Calculated properties

crystal  symmetry  case  functional  mean outward relaxation of the nearest neighbours around the defect [Å]  maximum atomic displacement in the host lattice [Å]
ordered TiSnS2.5Se1.5  No. 8  neutral missing S atom (site 3 of 4), simulation box of 24 atoms  r²SCAN  0.232  0.386
As4Ca2Cu3Ni  No. 115  neutral missing Cu atom (5-fold site), simulation box of 30 atoms  r²SCAN  -0.093  0.139